First-principles data

Formula; Symmetry; Functional; Result
Ti2AsF; P21/m; r2SCAN+rVV10; cell volume (48 atoms) 697.4 Å³
LiNi2Al3; P-3m1; GGA-PBE; cell volume (Z = 1) 74.88 Å³
Ta4FeNiB4; P4/mnc; r²SCAN; "cell volume (Z = 2) 223.8 Å³; volume per atom 11.19 Å³"
NaGeTaO5; C2/c; r²SCAN; "cell volume (Z = 4) 410.6 Å³; volume per atom 12.83 Å³"